Simulation summary

| compound | symmetry | case | theory | mean isomer shift δ with respect to metallic iridium [mm/s] |
|---|---|---|---|---|
| Ca2MnIr4P3 | P-4m2, #115 | 193Ir Mössbauer effect | DFT (r2SCAN) | 0.16 |
| Sr2Ir3In5 | Cmc2_1, #36 | 193Ir Mössbauer effect | DFT (r2SCAN) | 0.34 |
| Sr2Ir2Zn3Ga | Cm | 193Ir Mössbauer spectrum | DFT (r2SCAN) | 0.90 |